Simulation summary

[r2SCAN meta-GGA] monoclinic Ba1 P2 Pd3 (space group C2/m, #12): V/N = 18 Å³/atom
[PET-OMAD-S (machine-learned potential)] triclinic Al1 Ga1 S1 Se1 Te1 (space group P1, #1): V/N = 26 Å³/atom
[r²SCAN+rVV10] orthorhombic Cu1 Hf1 Rb1 S1 Te2 (space group Cmcm, #63): V/N = 27 Å³/atom
[DFT-LDA] half-Heusler TiCoAs (space group F-43m, #216): V/N = 14 Å³/atom
[r2SCAN meta-GGA] orthorhombic lithium metastannate (space group Cmmm, #65), ε_[100] = +2.4%, uniaxial: V/N = 10 Å³/atom
[r²SCAN+D3(BJ)] monoclinic ordered Hf0.5Ti0.5Te2 (space group P2/m, #10): V/N = 29 Å³/atom
[r²SCAN+rVV10] Mo2CoAs3 (space group P63/mmc): V/N = 15 Å³/atom
[LAK] tetragonal Ag1 Ga1 Ge5 (space group P4/mmm, #123): V/N = 21 Å³/atom